crystal, symmetry, functional, remark, result
Sc11Rh4In9, Cmmm, r²SCAN+rVV10, -, unit cell volume (Z = 2) 979.2 Å³
ZnTe, P3m1, Stillinger-Weber (force field), -, unit cell volume 454.2 Å³; number of formula units Z 8
TaV2Se6, P-31m, r²SCAN+rVV10, -, unit cell volume 194.0 Å³; number of formula units Z 1
Ni2Ag2In5Bi, P3m1, DFT-r2SCAN, -, unit cell volume (10 atoms) 211.9 Å³; volume per atom 21.19 Å³
RuCoNiAl3, P3m1, DFT-r2SCAN, -, unit cell volume (6 atoms) 72.60 Å³; volume per atom 12.10 Å³
Zr2Ta3C2N3, I4mm, MACE-MPA-0 (machine-learned potential), -, unit cell volume 230.9 Å³; number of atoms in the cell 20
ordered Zr0.5Ti0.5O2, I-4m2, MACE-MPA-0 (machine-learned potential), -, unit cell volume 161.0 Å³; number of atoms in the cell 12
K2PdSe10, Pbam, vdW-DF-cx, -, unit cell volume 1464 Å³; number of formula units Z 4; volume per atom 28.16 Å³
ordered SnS1.75Te0.25, R3m, PET-OMat-S (machine-learned potential), -, unit cell volume (hexagonal axes) 918.9 Å³; number of atoms in the cell 36; volume per atom 25.53 Å³
MgHg2Zn3S6, Cm, PET-OMAD-S (machine-learned potential), -, unit cell volume 518.9 Å³; number of formula units Z 2; volume per atom 21.62 Å³
manganese telluride, Fm-3m, SevenNet-l3i5 (machine-learned potential), not the ground state, unit cell volume 190.6 Å³; number of formula units Z 4
Ti4Nb4Zn, I4/mmm, DFT-r2SCAN, -, unit cell volume (18 atoms) 305.1 Å³
Sn3C2Ge, P3m1, PET-OMAD-S (machine-learned potential), -, unit cell volume 234.6 Å³; number of formula units Z 2; volume per atom 19.55 Å³
rock-salt yttrium bismuthide, Fm-3m, DFT-PBEsol, -, unit cell volume 242.7 Å³; number of atoms in the cell 8; volume per atom 30.34 Å³
CaTbScO4, Pnma, DFT-r2SCAN, -, unit cell volume 357.6 Å³; number of atoms in the cell 28
half-Heusler TiIrSb, -, DFT (LDA), -, unit cell volume 223.1 Å³; number of formula units Z 4; volume per atom 18.59 Å³